DFT results

TlSe-type InGaTe2 (space group I4/mcm) by r2SCAN → net magnetization 0.00 μ_B/atom
Fe3Co3Ni (space group I4mm, No. 107), +2.4% equibiaxial strain in (110) by HSE06 → net magnetization 2.18 μ_B/atom
orthorhombic gadolinium manganite by r2SCAN → net magnetization 0.60 μ_B/atom
Li4Sr3Si2N6 (space group C2/m, No. 12) by r2SCAN → net magnetization 0.00 μ_B/atom
CoAl5Te3O18 (space group P321, No. 150) by r2SCAN → net magnetization 0.00 μ_B/atom
CsSrMoF6 (space group Imma) by r²SCAN+U → net magnetization 0.33 μ_B/atom
Li6NiCo(CO3)2(PO4)2 (space group Pm, No. 6) by r²SCAN+U → net magnetization 0.00 μ_B/atom
BaCuCrS3 (space group Cmcm) by r2SCAN → net magnetization 0.50 μ_B/atom
SrV2O4 (space group Pmmn, No. 59) by r²SCAN+U → net magnetization 0.00 μ_B/atom
Ta8Nb4N11 (space group R-3m, No. 166) by r2SCAN → net magnetization 0.00 μ_B/atom
RaOs2F12 (space group P-1) by r²SCAN+rVV10 → net magnetization 0.00 μ_B/atom
LaDyCu2Si2 (space group P-3m1, No. 164) by PBEsol → net magnetization 0.81 μ_B/atom
Al2TaN3 (space group P3m1, No. 156) by r2SCAN → net magnetization 0.00 μ_B/atom
Li2TaO3 (space group Cmcm, No. 63) by r2SCAN → net magnetization 0.00 μ_B/atom
Ce2TiTaN5 (space group Cmc21, No. 36) by r2SCAN → net magnetization 0.17 μ_B/atom
Sc3Mn2Ga6 (space group Pnma, No. 62) by r2SCAN → net magnetization 0.00 μ_B/atom
iron digermanide (space group P4/mmm, No. 123), opposite spins on successive (001) layers by WC → net magnetization 0.00 μ_B/atom
V12Fe5B2 (space group Amm2, No. 38) by r2SCAN → net magnetization 0.15 μ_B/atom
Zr3Fe8Ir (space group R3m, No. 160) by r2SCAN → net magnetization 1.48 μ_B/atom
TmY7Ac8O24 (space group P-1) by r2SCAN (remark: 4f moments left out) → net magnetization 0.00 μ_B/atom
HgIn4Te3 (space group P21/m, No. 11) by r²SCAN+rVV10 → net magnetization 0.00 μ_B/atom
Li2MnGeSe4 (space group Pmn21, No. 31) by r2SCAN → net magnetization 0.00 μ_B/atom
MgFeIr2 (space group P4/mmm, No. 123) by r2SCAN → net magnetization 1.07 μ_B/atom
Ba2Mn2OSe2F2 (space group I4/mmm) by r2SCAN → net magnetization 0.00 μ_B/atom
LiSrCuF6 (space group P312, No. 149) by r2SCAN → net magnetization 0.22 μ_B/atom
Zr2MoS6 (space group C2/m, No. 12) by optB88-vdW → net magnetization 0.19 μ_B/atom
LaCuSbO (space group P4/nmm, No. 129) by r2SCAN → net magnetization 0.00 μ_B/atom
TlMn(SO4)2 (space group P-1, No. 2) by r²SCAN+U → net magnetization 0.00 μ_B/atom
TiVGe (space group P4/nmm, No. 129), (001)-oriented surface, film thickness 21.0 Å by PBEsol → net magnetization 0.10 μ_B/atom
Eu3Bi2S4F4 (space group I4/mmm, No. 139), atomically thin sheet, 2 ML by HSE06+D3(BJ) → net magnetization 1.59 μ_B/atom
C38-type manganese aluminum germanide, -2.25% biaxial strain in (001), no Poisson relaxation by LDA → net magnetization 0.65 μ_B/atom [measured: unstrained MnAlGe (Cu2Sb type, P4/nmm): saturation moment per atom = 0.567 μB]
plutonium(III) iodide (space group R-3, No. 148) by r²SCAN+rVV10 → net magnetization 0.00 μ_B/atom